Calculated properties

Compound  Space group  Functional  Result
barium zinc antimonide (Ba2ZnSb2)  #36  r²SCAN+rVV10 shifted to the HSE06 gap  refractive index at 589 nm for light polarized along a 4.03; refractive index along the b axis at 589 nm 4.12; RI at 589 nm (along c) 4.26
C14H13BrN2OS  #2  r²SCAN+rVV10 shifted to the HSE06 gap  principal refractive index at 589 nm (axis inclined 39° to c) 1.76; n (λ = 589 nm, E at 49° to b) 1.83; RI at 589 nm (vibration direction 20° from a) 2.11
potassium strontium cobalt bromide (KSrCoBr5)  #15  r²SCAN+U+rVV10 shifted to the HSE06 gap  refractive index nearly perpendicular to (100) at a wavelength of 589 nm 1.72; refractive index along the b axis at 589 nm 1.73; principal refractive index at 589 nm (axis inclined 4° to c) 1.73
La2Al2GeS8  #36  r²SCAN shifted to the HSE06 gap  refractive index at 589 nm for light polarized along a 2.50; refractive index along the b axis at 589 nm 2.55; RI at 589 nm (along c) 2.47
barium beryllium oxide (Ba3Be2O5)  #14  r²SCAN shifted to the HSE06 gap  RI at 589 nm (vibration direction 38° from a) 1.84; refractive index along the b axis at 589 nm 1.84; principal refractive index at 589 nm (axis inclined 49° to c) 1.85
stannite Ag2CdSnS4  -  r²SCAN+rVV10 shifted to the HSE06 gap  no(589 nm) 2.59; RI at 589 nm (along c) 2.86
cesium strontium copper chloride (Cs2SrCuCl6)  #139  r²SCAN+rVV10 shifted to the HSE06 gap  no(589 nm) 1.78; RI at 589 nm (along c) 1.67
CsK3Ag2P2  Pm  r²SCAN+rVV10 shifted to the HSE06 gap  principal refractive index at 589 nm (axis inclined 35° to c) 2.62; RI at 589 nm (vibration direction 50° from a) 3.16; refractive index along the b axis at 589 nm 3.68
nickel indium plutonium oxide (NiIn2PuO8)  #12  r²SCAN+U shifted to the HSE06 gap  RI at 589 nm (vibration direction 13° from a) 2.36; principal refractive index at 589 nm (axis inclined 18° to c) 2.73; refractive index along the b axis at 589 nm 3.29
copper magnesium indium sulfide (Cu2MgIn2S5)  #8  r²SCAN shifted to the HSE06 gap  refractive index along the b axis at 589 nm 2.59; principal refractive index at 589 nm (axis inclined 40° to c) 2.71; RI at 589 nm (vibration direction 24° from a) 2.77
cesium protactinium chloride (CsPaCl5)  #15  r²SCAN+rVV10 shifted to the HSE06 gap  principal refractive index at 589 nm (axis inclined 11° to c) 1.68; RI at 589 nm (vibration direction 37° from a) 1.73; refractive index along the b axis at 589 nm 1.75
lithium cadmium cobalt fluoride (Li2CdCoF6)  #146  r²SCAN+U shifted to the HSE06 gap  no(589 nm) 1.53; RI at 589 nm (along c) 1.52
yttrium manganese fluoride (YMnF5)  #15  r²SCAN+U shifted to the HSE06 gap  RI at 589 nm (along c) 1.46; refractive index along the b axis at 589 nm 1.46; refractive index along a* (λ = 589 nm) 1.47
barium gallium neptunium oxide (BaGaNpO6)  #149  r²SCAN shifted to the HSE06 gap  no(589 nm) 2.14; RI at 589 nm (along c) 2.02
C12H19BiCl2N2  #2  r²SCAN+rVV10 shifted to the HSE06 gap  refractive index at 589 nm for light polarized along a 1.75; n (λ = 589 nm, E at 38° to b) 1.83; principal refractive index at 589 nm (axis inclined 21° to c) 1.88
ZnCrSiO5  P-1  r²SCAN+U shifted to the HSE06 gap  n (λ = 589 nm, E at 37° to b) 2.12; RI at 589 nm (vibration direction 52° from a) 2.31; RI at 589 nm (along c) 3.02
lithium yttrium scandium selenide (Li3Y2ScSe6)  #12  r²SCAN shifted to the HSE06 gap  refractive index along c* at a wavelength of 589 nm 2.57; refractive index along the b axis at 589 nm 2.74; refractive index at 589 nm for light polarized along a 2.74
calcium indium sulfide (Ca2InS4)  #2  r²SCAN shifted to the HSE06 gap  n (λ = 589 nm, E at 27° to b) 2.40; RI at 589 nm (vibration direction 13° from a) 2.43; principal refractive index at 589 nm (axis inclined 23° to c) 2.44
lead manganese chloride (PbMn5Cl12)  #12  r²SCAN+U+rVV10 shifted to the HSE06 gap  refractive index along c* at a wavelength of 589 nm 1.86; refractive index along the b axis at 589 nm 1.92; refractive index at 589 nm for light polarized along a 1.92
potassium sodium plutonium oxide (K2NaPuO5)  #71  r²SCAN shifted to the HSE06 gap  refractive index at 589 nm for light polarized along a 2.01; refractive index along the b axis at 589 nm 1.99; RI at 589 nm (along c) 1.99
GdSeAt  Pmmn  r²SCAN+rVV10 shifted to the HSE06 gap  refractive index at 589 nm for light polarized along a 2.59; refractive index along the b axis at 589 nm 2.52; RI at 589 nm (along c) 2.44
gadolinium molybdenum oxide (Gd3MoO7)  #19  r²SCAN+U shifted to the HSE06 gap  refractive index at 589 nm for light polarized along a 2.31; refractive index along the b axis at 589 nm 2.33; RI at 589 nm (along c) 2.40
HgNO2  #14  r²SCAN+rVV10 shifted to the HSE06 gap  principal refractive index at 589 nm (axis inclined 30° to c) 1.87; refractive index along the b axis at 589 nm 2.32; RI at 589 nm (vibration direction 48° from a) 2.37
calcium titanium oxide (CaTi2O4)  #62  r²SCAN+U shifted to the HSE06 gap  refractive index at 589 nm for light polarized along a 2.20; refractive index along the b axis at 589 nm 2.25; RI at 589 nm (along c) 2.34
lead scandium protactinium sulfide (Pb2ScPaS6)  #146  r²SCAN+rVV10 shifted to the HSE06 gap  no(589 nm) 3.09; RI at 589 nm (along c) 2.95
barium copper fluoride (Ba2Cu5F14)  #15  r²SCAN shifted to the HSE06 gap  refractive index along c* at a wavelength of 589 nm 1.54; refractive index along the b axis at 589 nm 1.58; refractive index at 589 nm for light polarized along a 1.60
C6H6O5S  P21/c  r²SCAN+rVV10 shifted to the HSE06 gap  RI at 589 nm (vibration direction 9° from a) 1.62; refractive index at 589 nm approximately along c* 1.81; refractive index along the b axis at 589 nm 1.91
BaLaAgTe2Se  #63  r²SCAN+rVV10 shifted to the HSE06 gap  refractive index at 589 nm for light polarized along a 3.14; refractive index along the b axis at 589 nm 3.11; RI at 589 nm (along c) 3.01
Pb2(PO4)I  #14  r²SCAN shifted to the HSE06 gap + SOC  principal refractive index at 589 nm (axis inclined 31° to c) 2.17; RI at 589 nm (vibration direction 52° from a) 2.33; refractive index along the b axis at 589 nm 2.33
C8H4N4S2  #14  r²SCAN+rVV10 shifted to the HSE06 gap  RI at 589 nm (vibration direction 15° from a) 1.76; principal refractive index at 589 nm (axis inclined 23° to c) 2.24; refractive index along the b axis at 589 nm 2.38
ordered Cs0.5Na0.5MgBi  #99  r²SCAN shifted to the HSE06 gap + SOC  no(589 nm) 3.60; RI at 589 nm (along c) 3.50
rubidium thallium magnesium fluoride (RbTlMgF4)  #107  r²SCAN shifted to the HSE06 gap  no(589 nm) 1.68; RI at 589 nm (along c) 1.65